Computed values

At the DFT (r2SCAN) level, the palladium ruthenium oxide PdRu2O4 (space group Pmn21) shows a net moment of 0.00 μB/formula unit. At the DFT (r2SCAN) level, the lanthanum zinc oxide La4Zn3O9 (space group C2/c) shows a net moment of 0.00 μB/formula unit. According to r2SCAN+rVV10, the nickel aluminum oxide NiAlO3 (space group R-3) (remark: another spin order may be lower) has a net moment of 1.0 μB/formula unit. At the DFT (r2SCAN) level, Hg5Cl4 (space group C2/m) shows a net moment of 0.00 μB/formula unit. According to hybrid DFT (HSE06), the aluminum tantalum oxide AlTaO4 (space group I41md) has a net moment of 0.00 μB/formula unit. According to DFT (r2SCAN), Sc2Zn3Al intermetallic (space group P63/mmc) has a net moment of 0.52 μB/formula unit. At the OFR2 level, rock-salt TiC (space group Fm-3m) shows a net moment of 0.00 μB/formula unit. According to DFT (r2SCAN), the mercury zirconium fluoride HgZrF6 (space group I41/amd) has a net moment of 0.00 μB/formula unit. At the DFT (r2SCAN) level, the barium lutetium sulfide BaLu2S4 (space group Cmcm) shows a net moment of 0.00 μB/formula unit. At the DFT (r2SCAN) level, Zr2GeTe (space group R3m) shows a net moment of 0.00 μB/formula unit. At the HSE12 level, Pt7Ni5 intermetallic (space group Pmm2) shows a net moment of 7.62 μB/formula unit. According to r2SCAN+U+rVV10, Rb2CoI5 (space group I4mm) has a net moment of 2.0 μB/formula unit.